Computed values

copper monotelluride (001) contact on zinc telluride (110) by r²SCAN+rVV10 with HSE06 band edges (remark: this method failed a lab check: a barrier's change between two metals on one substrate) => n-SBH 1.46 eV, p-SBH 0.571 eV